Simulation summary

Calculations on tetragonal C20H8O6 [I41md, #109] with r²SCAN+rVV10 yield an electron effective mass m* of 14.00 m_e.

With DFT (r2SCAN), we obtain for monoclinic Gd4Ga2O9 [P21/c, #14] an electron effective mass m* of 0.50 m_e.

Calculations on orthorhombic Ag2GeSeS2 [Cmc21, #36] with DFT (r2SCAN) yield an electron effective mass m* of 0.16 m_e.

With DFT (PBEsol), we obtain for orthorhombic CsCN [Pmmn, #59] (remark: doubtful) an electron effective mass m* of 1.01 m_e.